First-principles data

With r2SCAN meta-GGA, we obtain for Li2RuIn (F-43m) a unit-cell volume of 246.2 Å³ and a number of formula units Z of 4.
With r²SCAN+rVV10, we obtain for As1 Bi1 W1 (#139) a unit-cell volume of 270.0 Å³ and a number of formula units Z of 4.
Calculations on Nb5WC3N3 (P3m1) with DFT-LDA yield a unit-cell volume of 124.6 Å³ and a number of formula units Z of 1.
Calculations on Br3 Cs1 Pb1 (#62) with HSE06+D3 yield a unit-cell volume of 723.4 Å³ and a number of formula units Z of 4.
With r2SCAN meta-GGA, we obtain for CsCrSbO6 (Pmma) a unit-cell volume (18 atoms) of 328.5 Å³.
With DFT (PBEsol), we obtain for Ti2TaSn (P42/mmc) a unit-cell volume of 141.3 Å³ and a number of formula units Z of 2.
With HSE06 hybrid DFT, we obtain for wurtzite ZnSe (P63mc) a unit-cell volume (4 atoms) of 92.80 Å³.
With DFT (PBE), we obtain for C1 Ge4 Si3 Sn2 (#44) a unit-cell volume (Z = 2) of 440.0 Å³.
Calculations on Ag1 Nb1 O4 Zn1 (#82) with CHGNet 0.3.0 (machine-learned potential) yield a unit-cell volume of 242.4 Å³ and a number of atoms in the cell of 14.
Calculations on NaNO2 (Imm2) with revPBE0 yield a unit-cell volume of 114.2 Å³, a number of atoms in the cell of 8 and a volume per atom of 14.28 Å³.
With PET-OMat-S (machine-learned potential), we obtain for B1 Cu1 Rh2 Sc1 (#123) a unit-cell volume of 68.29 Å³ and a number of formula units Z of 1.
With DFT (PBEsol), we obtain for Au1 La1 Y1 Zn1 (#216) a unit-cell volume (16 atoms) of 383.6 Å³ and a volume per atom of 23.97 Å³.